Computed values

InN (F-43m), N on In's site / r2SCAN with HSE06 band edges / trap level Et − Ev (2+/+): 0.45 eV / trap depth Ec − Et (2+/+): 0.02 eV / trap level Et − Ev (+/0): 0.46 eV / trap depth Ec − Et (+/0): 0.01 eV